Calculated properties

Li₁₅Au₄ (I-43d) by PET-MAD, by thermodynamic integration => m.p. (universal ML force field) 581 K, latent heat of fusion (universal MLIP) 104 kJ/mol, ΔV/V on melting (uMLIP) 5.1 %